Simulation summary

## ML phosphorene on a Hf(0001) electrode
r2SCAN+rVV10 with HSE06 band edges results
remark: the sheet didn't stay whole; this method failed a lab check: a barrier's change between two contacts, against spectra
Schottky barrier to the conduction band: 0.80 eV
Schottky barrier to the valence band: 0.717 eV

## monoclinic As$_{2}$Te$_{3}$(100) covered by orthorhombic MoP$_{2}$(010)
r2SCAN+rVV10 with HSE06 band edges results
remark: this method failed a lab check: a barrier's change between two metals on one substrate
Schottky barrier to the conduction band: 0.12 eV
Schottky barrier to the valence band: 0.54 eV

## NiSi on diamond(001)
r2SCAN with HSE06 band edges results
remark: this method failed its lab check
Schottky barrier to the conduction band: 4.56 eV
Schottky barrier to the valence band: 0.74 eV

## Si(001) covered by Fe$_{3}$Pt
r2SCAN with HSE06 band edges results
remark: this method failed its lab check
Schottky barrier to the conduction band: 0.50 eV
Schottky barrier to the valence band: 0.62 eV

## P213 CoSi(100) on Cm B4C(010)
r2SCAN+rVV10 with HSE06 band edges results
remark: this method failed a lab check: a barrier's change between two metals on one substrate
Schottky barrier to the conduction band: 2.40 eV
Schottky barrier to the valence band: 1.38 eV

## Cl as an interstitial at the interface of C49-TiSi2(010) on Si(001), 1.69×10¹⁴ per cm²
DFT-r2SCAN results
remark: another sort of site lies lower; a lone dopant may differ; an idealized interface; this method failed its lab check
electron Schottky barrier height: 0.58 eV
p-type Schottky barrier height: 0.20 eV

## W2B on GaN(000-1)
r2SCAN with HSE06 band edges results
remark: this method failed its lab check
Schottky barrier to the conduction band: 0.25 eV
Schottky barrier to the valence band: 2.91 eV

## Sm on InAs(001)
r2SCAN with HSE06 band edges results
remark: this method failed a lab check: a barrier's change between two contacts on one III–V crystal; this method failed a lab check: a barrier's change between two nitrides or other such compounds on Si or Ge; 4f levels left out
Schottky barrier to the conduction band: -0.61 eV
Schottky barrier to the valence band: 0.86 eV

## Sc5Si3 on AlN(0001)
r2SCAN with HSE06 band edges results
remark: this method failed its lab check
Schottky barrier to the conduction band: 2.14 eV
Schottky barrier to the valence band: 3.47 eV

## GaAs(001) covered by PdCu
r2SCAN with HSE06 band edges results
remark: this method failed its lab check
Schottky barrier to the conduction band: 0.66 eV
Schottky barrier to the valence band: 0.57 eV

## Pnnm NiSb2(110) on F-43m ZnSe(110)
r2SCAN+rVV10 with HSE06 band edges results
remark: this method failed a lab check: a barrier's change between two metals on one substrate
Schottky barrier to the conduction band: 0.86 eV
Schottky barrier to the valence band: 1.49 eV

## H-terminated diamond(110) covered by Ba
r2SCAN with HSE06 band edges results
remark: this method failed its lab check
Schottky barrier to the conduction band: 3.41 eV
Schottky barrier to the valence band: 1.89 eV